DFT results

Al on Zn's site next to a vacancy of Zn in InGaZnO4 (P2/m) (an ordered alloy) was studied in r²SCAN (remark: the host may rearrange around Al_Zn–v_Zn(+2); a lower state of Al_Zn–v_Zn(+2) may be missing), where its metastable (2+/+) thermodynamic transition level above the valence band edge equals 0.07 eV. Within HSE, monoclinic NaAu$_{2}$F$_{7}$ (C2/c, monoclinic) is found to have a calculated energy gap of 4.24 eV. Within r²SCAN, rhombohedral Fe$_{3}$Al$_{13}$(10-11) (R3c, rhombohedral) (top layer 2 Al, then Al and, on the other side, top layer FeAl$_{3}$, then Al) is found to have a surface energy averaged over both terminations of 1.39 J m⁻² and a mean tensile surface stress τ (in-plane average) of 2.3 N/m. monoclinic Co$_{2}$Ni$_{2}$Rh (C2/m, monoclinic) was studied in r²SCAN, where its interband imaginary permittivity ε″ at 0.5 eV equals 115, its interband imaginary permittivity ε″ at 0.75 eV equals 68, its interband imaginary permittivity ε″ at 1 eV equals 52, its interband imaginary permittivity ε″ at 1.25 eV equals 40, its interband imaginary permittivity ε″ at 1.5 eV equals 33 and its interband imaginary permittivity ε″ at 2 eV equals 26.